Q: What does PET-OMat-S (machine-learned potential) give for tetragonal AlCr2V3 in P4/mmm, tetragonal?
A: The volume of the unit cell (Z = 1) is 78.53 Å³.

Task: estimate the PET-OMAD-S (machine-learned potential) result for orthorhombic ZnBaO2 in Cmcm, orthorhombic.
Answer: volume of the unit cell 243.9 Å³, number of atoms in the cell 16 and volume per atom 15.24 Å³

Task: estimate the PBEsol result for trigonal Mg2LaGe2 in P-3m1, trigonal.
Answer: volume of the unit cell (Z = 1) 122.3 Å³

Q: What does r2SCAN give for AlB2-type MnB2?
A: The volume of the unit cell is 23.61 Å³ and the number of formula units Z is 1.

Task: estimate the r2SCAN result for orthorhombic MoV3B4 in Pmm2, orthorhombic.
Answer: volume of the unit cell (Z = 1) 74.56 Å³

Q: What does r2SCAN+rVV10 give for trigonal Y2CaSr6O9 in P-31m, trigonal?
A: The volume of the unit cell (Z = 1) is 281.7 Å³.

Task: estimate the PBEsol result for MnP-type PtGe in Pnma, orthorhombic.
Answer: volume of the unit cell (8 atoms) 129.4 Å³ and volume per atom 16.18 Å³

Q: What does PBEsol give for trigonal ordered In0.5Ga0.25Al0.25Sb in P3m1, trigonal?
A: The volume of the unit cell (8 atoms) is 253.6 Å³.

Task: estimate the r2SCAN result for trigonal In3Au2 in P-3m1, trigonal.
Answer: volume of the unit cell (5 atoms) 116.3 Å³

Q: What does r2SCAN give for LaCuS2 in P21/c?
A: The volume of the unit cell is 331.8 Å³ and the number of formula units Z is 4.

Q: What does MACE-MPA-0 (machine-learned potential) give for rhombohedral ZnHg2MgTe4 in R3m, rhombohedral?
A: The volume of the unit cell (hexagonal axes) is 830.2 Å³ and the number of formula units Z is 3.

Task: estimate the r2SCAN+rVV10 result for tetragonal Mg4BaSi3 in P4/mmm, tetragonal.
Answer: volume of the unit cell 181.2 Å³ and number of formula units Z 1

Task: estimate the PBEsol result for orthorhombic CaCO3 in Pnma, orthorhombic.
Answer: volume of the unit cell (Z = 4) 246.0 Å³ and volume per atom 12.30 Å³

Task: estimate the MACE-MPA-0 (machine-learned potential) result for tetragonal TaHfGe in I4/mmm, tetragonal.
Answer: volume of the unit cell 220.9 Å³ and number of formula units Z 4

Q: What does PBE give for Ca2HgSn in Fm-3m?
A: The volume of the unit cell (16 atoms) is 456.3 Å³ and the volume per atom is 28.52 Å³.

Q: What does r2SCAN give for cubic HfSb in P2_13, cubic?
A: The volume of the unit cell (8 atoms) is 176.6 Å³.

Q: What does SevenNet-l3i5 (machine-learned potential) give for trigonal BiHgAgF6 in P3, trigonal?
A: The volume of the unit cell (Z = 1) is 128.9 Å³.

Task: estimate the BLYP result for tetragonal Ag2CuCa3 in P4/mmm, tetragonal.
Answer: volume of the unit cell 152.2 Å³, number of formula units Z 1 and volume per atom 25.36 Å³

Task: estimate the r2SCAN result for SrPdIn3 in I4mm.
Answer: volume of the unit cell (Z = 2) 257.3 Å³

Task: estimate the r2SCAN+rVV10 result for NaZn2GaCl6 in C2/c.
Answer: volume of the unit cell (Z = 4) 1026 Å³ and volume per atom 25.65 Å³

Q: What does r2SCAN+rVV10 give for C6H20I4N2O2Pb in P21/c?
A: The volume of the unit cell is 877.8 Å³ and the number of atoms in the cell is 70.

Task: estimate the r2SCAN result for Li2Tl3NpS6 in C2/m.
Answer: volume of the unit cell 563.0 Å³ and number of formula units Z 2

Q: What does HSEsol give for monoclinic ordered Y2Fe2In0.5Ga0.5 in C2/m, monoclinic?
A: The volume of the unit cell is 386.0 Å³ and the number of atoms in the cell is 20.

Q: What does PET-OMat-S (machine-learned potential) give for monoclinic Si8Ge3C3Sn2 in Pm, monoclinic?
A: The volume of the unit cell is 292.1 Å³ and the number of formula units Z is 1.